Computed values

When substitutional silicon on the germanium site (SiGe) in rutile germanium(IV) oxide (P4₂/mnm, #136) is calculated with r2SCAN with HSE06 band edges, the number of unpaired spins in charge state +1 is 1 and the number of unpaired spins in charge state 0 is 0.00. When substitutional vanadium on the tin site in cubic tin(IV) oxide (Pa3̄, #205) is calculated with r2SCAN with HSE06 band edges (remark: further charges may be stable), the number of unpaired spins in charge state +1 is 0.00 and the number of unpaired spins in charge state 0 is 1. We ran r2SCAN+rVV10 with HSE06 band edges on a chlorine vacancy defect (VCl) in tetragonal bismuth(III) oxychloride (remark: further charges may be stable) and found that its number of unpaired spins in charge state +1 is 0.00, its number of unpaired spins in charge state 0 is 1 and its number of unpaired spins in charge state -1 is 0.00. When Al on Si's site in Al4SiO8 (C2/m) is calculated with r2SCAN with HSE06 band edges (remark: further charges may be stable), the number of unpaired spins in charge state 0 is 1 and the number of unpaired spins in charge state -1 is 0.00.